Q: What does r2SCAN give for CoCuP in P4/nmm?
A: The cell volume is 70.74 Å³ and the number of atoms in the cell is 6.

Task: estimate the r2SCAN result for intermetallic Co₂Al in I4/mcm, #140.
Answer: conventional cell volume 145.6 Å³ and number of atoms in the cell 12

Task: estimate the MACE-MPA-0+D3(BJ) (machine-learned potential) result for the calcium strontium oxide CaSrO₄ in C2/m, #12.
Answer: unit cell volume 166.8 Å³ and number of formula units Z 2

Q: What does vdW-DF-cx give for the hafnium titanium oxide HfTiO₄ in I4₁md, #109?
A: The unit cell volume is 275.7 Å³, the number of atoms in the cell is 24 and the volume per atom is 11.49 Å³.